## A-type Ce₂O₃
r²SCAN+U results
electron mass (in the ab plane): 3.4 m_e
electron mass (along c): 1.5 m_e

## monoclinic NaBiSnS₃ (space group P2₁/m)
r²SCAN+rVV10 results
electron mass (along b): 0.24 m_e
electron mass (at 13° from the normal to the ab plane): 0.33 m_e
electron mass (at 13° from a): 2.1 m_e

## monoclinic CeHg₃Se₂F₆ (space group C2/m)
r²SCAN+rVV10 results
electron mass (along c): 7.5 m_e

## monoclinic ordered Zr₀.₅Ti₀.₅PdSn (space group Pm)
r2SCAN results
electron mass (at 2° from the normal to the ab plane): 0.76 m_e
electron mass (along b): 0.79 m_e
electron mass (at 2° from a): 0.81 m_e

## triclinic C₆H₁₂N₂O₅S (space group P-1)
r²SCAN+rVV10 results
electron mass (at 2° from a): 1.3 m_e
electron mass (at 2° from b): 4.0 m_e

## monoclinic BaSrGeSe₄ (space group P2₁/m)
r²SCAN+rVV10 results
electron mass (along b): 0.51 m_e
electron mass (at 7° from the normal to the ab plane): 0.83 m_e
electron mass (at 7° from a): 3.5 m_e

## triclinic C₁₅H₁₅FN₄O₄ (space group P-1)
r²SCAN+rVV10 results
electron mass (at 23° from [111]): 2.1 m_e
electron mass (at 11° from c): 3.8 m_e
electron mass (at 8° from [1−10]): 5.2 m_e

## trigonal KAlMo₂O₈ (space group P-3m1)
r2SCAN results
electron mass (in the ab plane): 5.4 m_e
electron mass (along c): 10 m_e